According to rev-vdW-DF2, Cs2HgSn3S8 [P2_12_12_1, No. 19] has a unit cell volume of 1695 Å³ and a number of atoms in the cell of 56.
According to GGA-PBEsol, HfZr2TiO8 [C222, No. 21] has a unit cell volume of 321.4 Å³, a number of formula units Z of 2 and a volume per atom of 13.39 Å³.
According to r2SCAN meta-GGA, RbKBr2F4 [P4/mmm] has a unit cell volume of 178.9 Å³, a number of atoms in the cell of 8 and a volume per atom of 22.36 Å³.
According to GGA-PBEsol, Co7Au [Fm-3m, No. 225] has a unit cell volume (32 atoms) of 360.1 Å³ and a volume per atom of 11.25 Å³.
According to r2SCAN+rVV10, Rb3K3PbBr8 [R-3m, No. 166] has a unit cell volume (hexagonal axes) of 1775 Å³ and a number of atoms in the cell of 45.
At the PET-OMat-S (machine-learned potential) level, In2Ga3Sb5 [Cm, No. 8] shows a unit cell volume of 650.6 Å³ and a number of formula units Z of 2.
At the SevenNet-l3i5 (machine-learned potential) level, TiGa7 [Fm-3m, No. 225] shows a unit cell volume of 550.7 Å³ and a number of atoms in the cell of 32.
At the TM level, V6AlGe [Amm2] (remark: doubtful: the cell isn't fully relaxed) shows a unit cell volume (Z = 2) of 215.7 Å³.
According to PBEsol, at 300 K with vibrations, on the crystal relaxed again in that, cadmium chromium selenide spinel has a unit cell volume of 1228 Å³, a number of formula units Z of 8 and a volume per atom of 21.92 Å³.
At the r2SCAN+rVV10 level, BiCdCl [Cm, No. 8] shows a unit cell volume (Z = 4) of 363.0 Å³.
According to revPBE, nickel hydride [Fm-3m, No. 225] has a unit cell volume (Z = 4) of 52.40 Å³ and a volume per atom of 6.550 Å³.
According to PBE+D3(BJ), W4S7Se [P3m1] has a unit cell volume of 212.4 Å³, a number of formula units Z of 1 and a volume per atom of 17.70 Å³.
At the r2SCAN meta-GGA level, Ti2MoSi6 [C222] shows a unit cell volume of 247.0 Å³ and a number of atoms in the cell of 18.
According to r2SCAN meta-GGA, CrU2S6 [P2_1/c, No. 14] has a unit cell volume of 366.7 Å³ and a number of formula units Z of 2.
At the rVV10 level, niobium pentoxide [Pmmn, No. 59] shows a unit cell volume of 201.8 Å³, a number of atoms in the cell of 14 and a volume per atom of 14.42 Å³.
According to Stillinger-Weber (force field), Zn3SSeTe [P3m1] has a unit cell volume of 143.4 Å³ and a number of atoms in the cell of 6.
At the GGA-PBEsol level, CdSn4Se5 [I4/m, No. 87] shows a unit cell volume of 512.4 Å³, a number of atoms in the cell of 20 and a volume per atom of 25.62 Å³.
According to PET-MAD-S 1.6 (machine-learned potential), alpha-gallium nitride has a unit cell volume (Z = 2) of 45.48 Å³.
According to r2SCAN meta-GGA, TiIr2 [C2/m, No. 12] has a unit cell volume (Z = 4) of 174.4 Å³.
According to rigid-ion Morse (force field), CaZn4O5 [C2/m, No. 12] has a unit cell volume (20 atoms) of 201.6 Å³.
At the r2SCAN meta-GGA level, Heusler Pd2HfIn shows a unit cell volume of 279.8 Å³ and a number of atoms in the cell of 16.
According to r2SCAN meta-GGA, beta-molybdenum disilicide has a unit cell volume of 119.9 Å³, a number of formula units Z of 3 and a volume per atom of 13.32 Å³.
According to GGA-PBE, T′-neodymium cuprate has a unit cell volume (14 atoms) of 187.1 Å³.
According to GGA-PBE, HfSn3O8 [Pmmm] has a unit cell volume (12 atoms) of 151.8 Å³ and a volume per atom of 12.65 Å³.
At the TPSSh level, Na2SrPbBr6 [R3] shows a unit cell volume (hexagonal axes, 30 atoms) of 1042 Å³.
At the r2SCAN meta-GGA level, Ga6Sn [P4/nbm, No. 125] shows a unit cell volume of 274.2 Å³ and a number of atoms in the cell of 14.
According to r2SCAN meta-GGA, BaIr2Cd [R-3m, No. 166] has a unit cell volume (hexagonal axes, Z = 3) of 311.9 Å³.
According to r2SCAN meta-GGA, TiV3Mo4Pd4 [I4mm, No. 107] has a unit cell volume (Z = 2) of 355.7 Å³.
At the r2SCAN+rVV10 level, Cs3TlBr6 [P21/c] shows a unit cell volume of 828.0 Å³ and a number of atoms in the cell of 20.
According to revPBE+D3(BJ), Zn2SSe [P3m1] has a unit cell volume of 83.08 Å³ and a number of formula units Z of 1.
According to PET-OMat-S (machine-learned potential), ZrTaSi2 [Pmc2_1, No. 26] has a unit cell volume (8 atoms) of 131.3 Å³ and a volume per atom of 16.41 Å³.
According to GGA-PBEsol, PdCu4Au2 [P-4m2, No. 115] has a unit cell volume of 101.2 Å³, a number of atoms in the cell of 7 and a volume per atom of 14.46 Å³.